Calculated properties

formula, symmetry, case, theory, result
L12 Cu3Pd, -, -, r2SCAN, min. optical phonon freq. at Γ (imag. as negative) 147.6 cm⁻¹
ordered AlP0.625Sb0.375, Pm, -, PET-OMAD-S (machine-learned potential), min. optical phonon freq. at Γ (imag. as negative) 45.55 cm⁻¹
wurtzite BP, P63mc, +0.8% uniaxial strain along [11-20], PBEsol, min. optical phonon freq. at Γ (imag. as negative) 208.9 cm⁻¹
RuNbLiSi, F-43m, -, r2SCAN, min. optical phonon freq. at Γ (imag. as negative) 231.1 cm⁻¹
BiZnCsF6, P312, -, r2SCAN, min. optical phonon freq. at Γ (imag. as negative) -57.48 cm⁻¹; average high-frequency dielectric constant 2.208; directionally averaged long-wavelength refractive index 1.486; optical birefringence (extraordinary minus ordinary) -0.081
SnAg2MgS4, P-42m, -1% biaxial strain parallel to (001), HSE06, min. optical phonon freq. at Γ (imag. as negative) 35.20 cm⁻¹
CuAg2Mo2, I4mm, +1.6% [001] uniaxial strain, PBEsol, min. optical phonon freq. at Γ (imag. as negative) 77.53 cm⁻¹
KHI2, R-3m, -, WC, min. optical phonon freq. at Γ (imag. as negative) 38.19 cm⁻¹
GaIn3Se2S2, R3m, -1.5% [11-20] uniaxial strain, r²SCAN+D3(BJ), min. optical phonon freq. at Γ (imag. as negative) 18.22 cm⁻¹
LaCsSeTe, R3m, -, r2SCAN, min. optical phonon freq. at Γ (imag. as negative) 50.97 cm⁻¹; average high-frequency dielectric constant 5.168; directionally averaged long-wavelength refractive index 2.273; optical birefringence (extraordinary minus ordinary) -0.253
Ru2NbTi, P4/mmm, shear strain of +1.2% between the [100] and [001] directions, HSE12, min. optical phonon freq. at Γ (imag. as negative) 139.8 cm⁻¹
NbRuIrCo, Pmmm, at 1.5 GPa, PBEsol, min. optical phonon freq. at Γ (imag. as negative) 147.4 cm⁻¹